DFT results

According to r²SCAN + SOC, VMn2Ga5 [I4/mmm] has a m_L(V) with spins along the c direction of -0.027 Bohr magnetons and an orbital magnetic moment of vanadium with spins along the a axis of -0.027 Bohr magnetons. At the HSE06 level, Rb2U2SnTe6 [C2/m] shows a calculated smallest direct gap of 1.42 eV. According to r2SCAN, Au6In [P4/mmm] has an Im ε_inter at ħω = 3 eV of 8.0 and an Im ε_inter at ħω = 5 eV of 4.7. At the r²SCAN+rVV10 level, C14H14Cl2N2O4Pt [C2/c] shows a ⟨q_Bader⟩(N) of -1.25 e, a ⟨q_Bader⟩(H) of 0.11 e, a ⟨q_Bader⟩(Pt) of 0.72 e, a ⟨q_Bader⟩(C) of 0.44 e, a ⟨q_Bader⟩(O) of -1.19 e and a ⟨q_Bader⟩(Cl) of -0.55 e. According to TASK, Ti2V3S4Se6 [P3m1] (on the lattice of Ti2Sn3S4Se6) has a magnetic moment per atom of 0.21 μ_B/atom. At the r²SCAN with HSE06's shift level, amorphous Ge39Te21Se40 (at.%) (remark: a learned potential made the glass) shows an index of refraction at 1550 nm of 3.200. At the r²SCAN+rVV10 level, the (001) facet of Ag2HgSnTe2Se2 [Fmm2] (top layer half a layer of Ag, then 2 Se and, on the other side, top layer half a layer of Ag, then 2 Te) shows a mean surface excess energy per unit area of 0.33 J m⁻² and an isotropic part of the mean tensile surface stress of 0.1 N/m. At the r²SCAN + SOC level, LaYFe4 [F-43m] shows an orbital magnetic moment of lanthanum with spins along the a axis of -0.016 Bohr magnetons, an orbital magnetic moment of yttrium with spins along the a axis of -0.004 Bohr magnetons and an orbital magnetic moment of iron with spins along the a axis of 0.029 Bohr magnetons.